{"compound": "CdS", "space_group": "P42/mnm", "method": "r2SCAN meta-GGA", "lowest optical phonon at the zone centre (negative if imaginary) [cm⁻¹]": 16.90, "mean electronic relative permittivity": 5.163, "long-wavelength refractive index (mean over directions)": 2.272, "expt.": "CdS (P63mc): electronic permittivity = 5.24; CdS (greenockite, P63mc): refractive index = 2.506 (at 589 nm)"}
{"compound": "AlPSe4", "space_group": "I-4", "method": "MACE-MPA-0 (machine-learned potential)", "lowest optical phonon at the zone centre (negative if imaginary) [cm⁻¹]": 50.04}
{"compound": "chalcopyrite ZnSiAs2", "method": "DFT (PBEsol)", "lowest optical phonon at the zone centre (negative if imaginary) [cm⁻¹]": 72.18}
{"compound": "PbNb2O6", "space_group": "C2/m", "system": "+1.5% biaxial strain in the (001) plane", "method": "HSE06 hybrid DFT", "lowest optical phonon at the zone centre (negative if imaginary) [cm⁻¹]": 43.38}